Computed values

CaRh3Sn2 in P6mm | DFT (r2SCAN) | partial DOS of Ca 3d states at E_F per eV and Ca atom: 0.13 | partial DOS of Rh 4d states at E_F per eV and Rh atom: 0.52 | partial DOS of Sn 5s states at E_F per eV and Sn atom: 0.028 | partial DOS of Sn 5p states at E_F per eV and Sn atom: 0.36
YPtZn11 in C2/m | DFT (r2SCAN) | partial DOS of Y 4d states at E_F per eV and Y atom: 1.06 | partial DOS of Pt 5d states at E_F per eV and Pt atom: 0.30 | partial DOS of Zn 3d states at E_F per eV and Zn atom: 0.009
Au2Pd5V in I4/mmm | DFT (r2SCAN) | partial DOS of V 3d states at E_F per eV and V atom: 1.43 | partial DOS of Pd 4d states at E_F per eV and Pd atom: 0.38 | partial DOS of Au 5d states at E_F per eV and Au atom: 0.12
Rh2MgYSi2 in P-3m1 | DFT (r2SCAN) | partial DOS of Y 4d states at E_F per eV and Y atom: 0.46 | partial DOS of Rh 4d states at E_F per eV and Rh atom: 0.42 | partial DOS of Si 3p states at E_F per eV and Si atom: 0.35
Ni3NaRb4F12 in Im-3m | r²SCAN+U | partial DOS of Ni 3d states at E_F per eV and Ni atom: 0.63 | partial DOS of F 2p states at E_F per eV and F atom: 0.22
Pd2CaBa2 in Immm | DFT (r2SCAN) | partial DOS of Ba 5d states at E_F per eV and Ba atom: 0.68 | partial DOS of Ca 3d states at E_F per eV and Ca atom: 0.32 | partial DOS of Pd 4d states at E_F per eV and Pd atom: 0.12
Al3Co14Pr2 in R-3m | DFT (r2SCAN) | partial DOS of Pr 5d states at E_F per eV and Pr atom: 0.72 | partial DOS of Co 3d states at E_F per eV and Co atom: 1.03 | partial DOS of Al 3p states at E_F per eV and Al atom: 0.32
PdYbGe in Imm2 | DFT (r2SCAN) | partial DOS of Yb 5d states at E_F per eV and Yb atom: 0.38 | partial DOS of Yb 4f states at E_F per eV and Yb atom: 2.38 | partial DOS of Pd 4d states at E_F per eV and Pd atom: 0.25 | partial DOS of Ge 4s states at E_F per eV and Ge atom: 0.030 | partial DOS of Ge 4p states at E_F per eV and Ge atom: 0.55
YRh2Zn3 in Cmcm | DFT (r2SCAN) | partial DOS of Y 4d states at E_F per eV and Y atom: 0.82 | partial DOS of Rh 4d states at E_F per eV and Rh atom: 0.34 | partial DOS of Zn 3d states at E_F per eV and Zn atom: 0.012
Sc2V4Co3C3 in C2/c | DFT (r2SCAN) | partial DOS of Sc 3d states at E_F per eV and Sc atom: 0.34 | partial DOS of V 3d states at E_F per eV and V atom: 0.57 | partial DOS of Co 3d states at E_F per eV and Co atom: 0.81 | partial DOS of C 2p states at E_F per eV and C atom: 0.057
Sn7Pd5 in C2 | DFT (r2SCAN) | partial DOS of Pd 4d states at E_F per eV and Pd atom: 0.18 | partial DOS of Sn 5s states at E_F per eV and Sn atom: 0.081 | partial DOS of Sn 5p states at E_F per eV and Sn atom: 0.32
TiCr2Te4 in Cm | DFT (r2SCAN) | partial DOS of Cr 3d states at E_F per eV and Cr atom: 0.37 | partial DOS of Ti 3d states at E_F per eV and Ti atom: 0.98 | partial DOS of Te 5s states at E_F per eV and Te atom: 0.022 | partial DOS of Te 5p states at E_F per eV and Te atom: 0.13
InNiBa in C2/m | DFT (r2SCAN) | partial DOS of Ba 5d states at E_F per eV and Ba atom: 0.38 | partial DOS of Ni 3d states at E_F per eV and Ni atom: 0.53 | partial DOS of In 5s states at E_F per eV and In atom: 0.033 | partial DOS of In 5p states at E_F per eV and In atom: 0.63
AlPdNiZr in P-3m1 | DFT (r2SCAN) | partial DOS of Zr 4d states at E_F per eV and Zr atom: 0.92 | partial DOS of Ni 3d states at E_F per eV and Ni atom: 0.29 | partial DOS of Pd 4d states at E_F per eV and Pd atom: 0.18 | partial DOS of Al 3p states at E_F per eV and Al atom: 0.74
Zr7N8 in P-1 | DFT (r2SCAN) | partial DOS of Zr 4d states at E_F per eV and Zr atom: 0.38 | partial DOS of N 2p states at E_F per eV and N atom: 0.084
Mg2GaSn in P4/mmm | DFT (r2SCAN) | partial DOS of Ga 4s states at E_F per eV and Ga atom: 0.13 | partial DOS of Ga 4p states at E_F per eV and Ga atom: 0.34 | partial DOS of Sn 5s states at E_F per eV and Sn atom: 0.048 | partial DOS of Sn 5p states at E_F per eV and Sn atom: 0.48
ScTiNiCu in F-43m | DFT (r2SCAN) | partial DOS of Sc 3d states at E_F per eV and Sc atom: 0.61 | partial DOS of Ti 3d states at E_F per eV and Ti atom: 1.76 | partial DOS of Ni 3d states at E_F per eV and Ni atom: 0.49 | partial DOS of Cu 3d states at E_F per eV and Cu atom: 0.14
InIr2Ta2 in P4/mbm | DFT (r2SCAN) | partial DOS of Ta 5d states at E_F per eV and Ta atom: 0.66 | partial DOS of Ir 5d states at E_F per eV and Ir atom: 0.27 | partial DOS of In 5s states at E_F per eV and In atom: 0.054 | partial DOS of In 5p states at E_F per eV and In atom: 0.20
Bi2Ga2La5 in Cmce | r²SCAN+rVV10 | partial DOS of La 5d states at E_F per eV and La atom: 0.75 | partial DOS of La 4f states at E_F per eV and La atom: 0.050 | partial DOS of Ga 4s states at E_F per eV and Ga atom: 0.008 | partial DOS of Ga 4p states at E_F per eV and Ga atom: 0.26 | partial DOS of Bi 6s states at E_F per eV and Bi atom: 0.007 | partial DOS of Bi 6p states at E_F per eV and Bi atom: 0.051
RhRuScSi2 in I-4m2 | DFT (r2SCAN) | partial DOS of Sc 3d states at E_F per eV and Sc atom: 0.56 | partial DOS of Ru 4d states at E_F per eV and Ru atom: 0.36 | partial DOS of Rh 4d states at E_F per eV and Rh atom: 0.20 | partial DOS of Si 3p states at E_F per eV and Si atom: 0.14
Ga2InCa2 in C2/m | DFT (r2SCAN) | partial DOS of Ca 3d states at E_F per eV and Ca atom: 0.30 | partial DOS of In 5s states at E_F per eV and In atom: 0.017 | partial DOS of In 5p states at E_F per eV and In atom: 0.21 | partial DOS of Ga 4s states at E_F per eV and Ga atom: 0.020 | partial DOS of Ga 4p states at E_F per eV and Ga atom: 0.44
ZnPd5Mg2B2 in P4/mbm | DFT (r2SCAN) | partial DOS of Pd 4d states at E_F per eV and Pd atom: 0.32 | partial DOS of Zn 3d states at E_F per eV and Zn atom: 0.005 | partial DOS of B 2p states at E_F per eV and B atom: 0.51
Ga3Pd2Zr2 in C2/m | DFT (r2SCAN) | partial DOS of Zr 4d states at E_F per eV and Zr atom: 0.67 | partial DOS of Pd 4d states at E_F per eV and Pd atom: 0.19 | partial DOS of Ga 4s states at E_F per eV and Ga atom: 0.015 | partial DOS of Ga 4p states at E_F per eV and Ga atom: 0.22
K2TlTeS in P21/m | r²SCAN+rVV10 | partial DOS of Tl 6s states at E_F per eV and Tl atom: 0.15 | partial DOS of Tl 6p states at E_F per eV and Tl atom: 0.060 | partial DOS of Te 5s states at E_F per eV and Te atom: 0.014 | partial DOS of Te 5p states at E_F per eV and Te atom: 0.25 | partial DOS of S 3p states at E_F per eV and S atom: 0.083